[r2SCAN] Fe3Pd in Fm-3m: net moment = 9.22 μB/formula unit
[r2SCAN+rVV10] In4RbAs3S2 in P-4m2: net moment = 0.00 μB/formula unit